Calculated properties

- hexagonal bismuth trifluoride (BiF3) (P6_3/mmc, hexagonal), at 7.5 GPa: HSE06+BSE binding energy E_bind of the lowest momentum-direct exciton 0.787 eV, first bright exciton energy E_X 6.221 eV, lowest photon energy hν with α ≥ 10 μm⁻¹ 5.994 eV, reflectance at 589 nm 12.33 %, refractive index at 589 nm 2.082 [measured: BiF3 (phase not stated) at ambient pressure: refractive index = 1.74 (at 589 nm)]